| compound | symmetry | functional | remark | energy relative to the P312 ordering [meV/atom] |
|---|---|---|---|---|
| BaVAsO6 | P-31c | B1WC | doubtful: it includes the strain energy of another functional's geometry | -0.158 |